r2SCAN predicts that Au4Ca2Pt3 in Fmmm has a mean imaginary dielectric constant ε₂ due to interband transitions at wavelengths of 800 to 2500 nm of 40.

r2SCAN predicts that Nb2Ni3Zn in Fmmm has a mean imaginary dielectric constant ε₂ due to interband transitions at wavelengths of 800 to 2500 nm of 37.

r2SCAN gives Ga2Zr in Imma a mean imaginary dielectric constant ε₂ due to interband transitions at wavelengths of 800 to 2500 nm of 39.

r2SCAN gives AlV2Zn in P4/mmm a mean imaginary dielectric constant ε₂ due to interband transitions at wavelengths of 800 to 2500 nm of 16.

r2SCAN predicts that YPd2Ga3 in P6/mmm has a mean imaginary dielectric constant ε₂ due to interband transitions at wavelengths of 800 to 2500 nm of 25.

r²SCAN+rVV10 gives Sc5Te6 in C2/m a mean imaginary dielectric constant ε₂ due to interband transitions at wavelengths of 800 to 2500 nm of 6.1.

r2SCAN predicts that AsLaNi in I4_1md has a mean imaginary dielectric constant ε₂ due to interband transitions at wavelengths of 800 to 2500 nm of 20.

r2SCAN predicts that P2Ru2Sr in I4/mmm has a mean imaginary dielectric constant ε₂ due to interband transitions at wavelengths of 800 to 2500 nm of 11.

r2SCAN predicts that AuSn2Sr2Zn in P-6m2 has a mean imaginary dielectric constant ε₂ due to interband transitions at wavelengths of 800 to 2500 nm of 17.

r2SCAN gives Co2La2Te in P6_3/mmc a mean imaginary dielectric constant ε₂ due to interband transitions at wavelengths of 800 to 2500 nm of 11.

r2SCAN predicts that Pu5Ru3 in I4/mcm has a mean imaginary dielectric constant ε₂ due to interband transitions at wavelengths of 800 to 2500 nm of 56.

r2SCAN gives Mg3Pt3In2 in P63/mcm a mean imaginary dielectric constant ε₂ due to interband transitions at wavelengths of 800 to 2500 nm of 55.

r2SCAN gives RhRu4Ta5 in P4/mmm a mean imaginary dielectric constant ε₂ due to interband transitions at wavelengths of 800 to 2500 nm of 42.

r2SCAN predicts that Nb2CuIn in P4/mmm has a mean imaginary dielectric constant ε₂ due to interband transitions at wavelengths of 800 to 2500 nm of 26.

r2SCAN predicts that Ni2RuY4 in C2/m has a mean imaginary dielectric constant ε₂ due to interband transitions at wavelengths of 800 to 2500 nm of 33.

r2SCAN predicts that InRuTh in C2/m has a mean imaginary dielectric constant ε₂ due to interband transitions at wavelengths of 800 to 2500 nm of 37.

r2SCAN gives B3NbSc in Cmcm a mean imaginary dielectric constant ε₂ due to interband transitions at wavelengths of 800 to 2500 nm of 19.

r2SCAN predicts that ZrPdZn2 in Pmmn has a mean imaginary dielectric constant ε₂ due to interband transitions at wavelengths of 800 to 2500 nm of 25.

r²SCAN+rVV10 gives Au4Ba3Bi4 in Immm a mean imaginary dielectric constant ε₂ due to interband transitions at wavelengths of 800 to 2500 nm of 23.

r2SCAN gives Au4Ga in Cmmm a mean imaginary dielectric constant ε₂ due to interband transitions at wavelengths of 800 to 2500 nm of 40.

r²SCAN+rVV10 gives Ta2NbSe6 in C2/m a mean imaginary dielectric constant ε₂ due to interband transitions at wavelengths of 800 to 2500 nm of 14.

r2SCAN gives IrSnY in Pnma a mean imaginary dielectric constant ε₂ due to interband transitions at wavelengths of 800 to 2500 nm of 33.

r2SCAN predicts that AlIrSc2 in P4/mmm has a mean imaginary dielectric constant ε₂ due to interband transitions at wavelengths of 800 to 2500 nm of 15.

r2SCAN gives Ta4Mo3Pt in Pmmm a mean imaginary dielectric constant ε₂ due to interband transitions at wavelengths of 800 to 2500 nm of 45.